Calculated properties

## Ga2Al4AsSb5 in Pmm2, #25
GGA-PBEsol results
conventional cell volume (Z = 1): 336.0 Å³

## KLi2Be3P3 in P63/mmc
r2SCAN+rVV10 results
conventional cell volume: 287.3 Å³
number of atoms in the cell: 18

## CuAl intermetallic in P2_13, #198
r²SCAN results
conventional cell volume (8 atoms): 106.6 Å³
volume per atom: 13.32 Å³

## K2Ag2NiCl6 (potassium silver nickel chloride) in C2/m, #12
r2SCAN+U+rVV10 results
conventional cell volume (22 atoms): 614.7 Å³

## InAl4P2Sb3 in Cm, #8
LDA results
conventional cell volume (20 atoms): 509.7 Å³

## rutile VO2 in P42/mnm
PET-OMat-S (machine-learned potential) results
remark: doubtful: it relaxed to a cell whose proportions differ from the given one's by over 8%
conventional cell volume (Z = 2): 61.82 Å³

## Rh in Cmcm, #63
r²SCAN results
conventional cell volume: 223.2 Å³
number of atoms in the cell: 16

## K3Bi3TeS2Se3 in Cm, #8
optB86b-vdW results
conventional cell volume (24 atoms): 723.5 Å³
volume per atom: 30.14 Å³

## L21 ScPd2In
LDA results
conventional cell volume (16 atoms): 263.7 Å³

## Lu2Zr2BS3 in P-3m1
GGA-PBE results
conventional cell volume (Z = 1): 144.5 Å³

## CuInTe2 in Pna21
GGA-PBE results
conventional cell volume (Z = 4): 500.5 Å³

## CsK2ScP2O8 in P-3m1
HSE12 results
conventional cell volume: 207.5 Å³
number of formula units Z: 1
volume per atom: 14.82 Å³

## TiTa4W intermetallic in P4/mmm, #123
r2SCAN+rVV10 results
conventional cell volume (Z = 1): 104.5 Å³

## Ca4GeBr4 in P-43m
GGA-PBEsol results
conventional cell volume (9 atoms): 310.5 Å³

## ZnAlGaSe4 (zinc aluminum gallium selenide) in Imma, #74
MACE-MPA-0+D3(BJ) (machine-learned potential) results
conventional cell volume: 594.4 Å³
number of atoms in the cell: 28

## Rb6OTe2 in P-3m1, #164
r2SCAN+rVV10 results
conventional cell volume (9 atoms): 325.2 Å³

## Yb3Cu6Sn5 intermetallic in Immm, #71
r²SCAN results
conventional cell volume (28 atoms): 541.5 Å³

## Fe5Ni7 intermetallic in Cmmm, #65
GGA-PBEsol results
conventional cell volume: 257.1 Å³
number of atoms in the cell: 24

## Fe3Co intermetallic in Immm, #71
PET-OMat-S (machine-learned potential) results
conventional cell volume (8 atoms): 92.23 Å³
volume per atom: 11.53 Å³

## 1T-SnS2
r2SCAN+rVV10 results
conventional cell volume (3 atoms): 69.24 Å³

## MoPt3P5 in Pca21
r2SCAN+rVV10 results
conventional cell volume: 1114 Å³
number of formula units Z: 8

## Ni5Pt3GeSi7 in Pm, #6
PET-OMat-S (machine-learned potential) results
conventional cell volume (16 atoms): 217.5 Å³
volume per atom: 13.59 Å³

## Pb2FeRuO6 in R3
r2SCAN+rVV10 results
conventional cell volume (hexagonal axes): 365.4 Å³
number of formula units Z: 3

## Li2IrGa3 in P-3m1
r²SCAN results
conventional cell volume (6 atoms): 82.74 Å³
volume per atom: 13.79 Å³